{"compound": "LiTi2V3O8", "space_group": "R-3m", "method": "r2SCAN+U", "unit cell volume (hexagonal axes) [Å³]": 446.0, "number of atoms in the cell": 42}
{"compound": "Gd5C6Cl3", "space_group": "C2/m", "method": "r2SCAN", "unit cell volume (56 atoms) [Å³]": 1040, "volume per atom [Å³]": 18.58}
{"compound": "GeSiO4", "space_group": "P21/c", "method": "rigid-ion Morse (force field)", "unit cell volume (12 atoms) [Å³]": 106.5}
{"compound": "cubic GaFe3N", "space_group": "No. 221", "method": "PET-OMat-S (machine-learned potential)", "unit cell volume (Z = 1) [Å³]": 51.35, "volume per atom [Å³]": 10.27}
{"compound": "monoclinic Ti2SbS6", "space_group": "No. 12", "method": "r2SCAN+rVV10", "unit cell volume (Z = 2) [Å³]": 381.8, "volume per atom [Å³]": 21.21}
{"compound": "monoclinic PdCa3Si", "space_group": "No. 12", "method": "r2SCAN", "unit cell volume [Å³]": 541.6, "number of formula units Z": 4, "volume per atom [Å³]": 27.08}
{"compound": "fluorite titanium dioxide", "space_group": "No. 225", "method": "LDA", "unit cell volume (Z = 4) [Å³]": 106.5}
{"compound": "InGaS3", "space_group": "I4/mcm", "method": "PBEsol", "unit cell volume (Z = 4) [Å³]": 394.7}
{"compound": "trigonal Ge6Si5C", "space_group": "No. 156", "method": "SevenNet-0 (machine-learned potential)", "unit cell volume [Å³]": 243.7, "number of formula units Z": 1, "volume per atom [Å³]": 20.31}
{"compound": "tetragonal Pd8Ir", "space_group": "No. 139", "method": "r2SCAN", "unit cell volume [Å³]": 266.5, "number of atoms in the cell": 18, "volume per atom [Å³]": 14.81}
{"compound": "monoclinic ordered In0.5Al1.5Te3", "space_group": "No. 6", "method": "r2SCAN", "unit cell volume (10 atoms) [Å³]": 339.1}
{"compound": "Sr(N3)2", "space_group": "Fddd", "method": "HSE06+D3", "unit cell volume (56 atoms) [Å³]": 821.5, "volume per atom [Å³]": 14.67}
{"compound": "LiHgSn", "space_group": "P63/mmc", "method": "PBEsol", "unit cell volume [Å³]": 132.2, "number of formula units Z": 2, "volume per atom [Å³]": 22.03}
{"compound": "CaNiSi2", "space_group": "P63/mmc", "method": "SOGGA", "unit cell volume (Z = 2) [Å³]": 133.6}
{"compound": "orthorhombic AgGdSiO4", "space_group": "No. 62", "method": "PBE+U", "unit cell volume (28 atoms) [Å³]": 404.6}
{"compound": "hexagonal Cu15Pd", "space_group": "No. 187", "method": "SevenNet-0 (machine-learned potential)", "unit cell volume [Å³]": 193.2, "number of formula units Z": 1, "volume per atom [Å³]": 12.07}